Computed values

With DFT (r2SCAN), we obtain for Y2Co2SiC (Immm) a ρλ product along the least favorable axis of 106 ×10⁻¹⁶ Ω m².
With DFT (r2SCAN), we obtain for ordered ZrAs0.5P0.5 (#194) a ρλ product along the least favorable axis of 43.1 ×10⁻¹⁶ Ω m².
Calculations on Sn3Pt4La2Sb (#115) with DFT (r2SCAN) yield a ρλ product along the least favorable axis of 27.8 ×10⁻¹⁶ Ω m².
With DFT (r2SCAN), we obtain for Y2ScIr4Ga3 (P-4m2) a ρλ product along the least favorable axis of 20.4 ×10⁻¹⁶ Ω m².
Calculations on GaMn4V (#12) with DFT (r2SCAN) yield a ρλ product along the least favorable axis of 29.0 ×10⁻¹⁶ Ω m².
Calculations on Pd8Ca3Sb (#160) with DFT (r2SCAN) yield a ρλ product along the least favorable axis of 28.9 ×10⁻¹⁶ Ω m².
Calculations on Eu2OCl3 (#12) with DFT (r2SCAN) yield a ρλ product along the least favorable axis of 405 ×10⁻¹⁶ Ω m² and a degree of spin polarization of the current of 100 %.
Calculations on Zn2Ag3 (#71) with DFT (r2SCAN) yield a ρλ product along the least favorable axis of 12.1 ×10⁻¹⁶ Ω m².
With DFT (r2SCAN), we obtain for CuPd4Sc5 (#123) a ρλ product along the least favorable axis of 13.6 ×10⁻¹⁶ Ω m².
Calculations on GaZnIrCa (#38) with DFT (r2SCAN) yield a ρλ product along the least favorable axis of 70.2 ×10⁻¹⁶ Ω m².
With DFT (r2SCAN), we obtain for SnZr4C2Te (#187) a ρλ product along the least favorable axis of 69.2 ×10⁻¹⁶ Ω m².
With DFT (r2SCAN), we obtain for Mg6YCa5 (#71) a ρλ product along the least favorable axis of 16.2 ×10⁻¹⁶ Ω m².
With DFT (r2SCAN), we obtain for Ti3Ni3GeSi2 (P-62m) a ρλ product along the least favorable axis of 32.2 ×10⁻¹⁶ Ω m².
Calculations on Sc2SbN (P4/nmm) with DFT (r2SCAN) yield a ρλ product along the least favorable axis of 105 ×10⁻¹⁶ Ω m².
Calculations on VCo6Ga (P4/mmm) with DFT (r2SCAN) yield a ρλ product along the least favorable axis of 13.3 ×10⁻¹⁶ Ω m² and a degree of spin polarization of the current of -31 %.
With DFT (r2SCAN), we obtain for Ir4Mg3Si (#139) a ρλ product along the least favorable axis of 12.7 ×10⁻¹⁶ Ω m².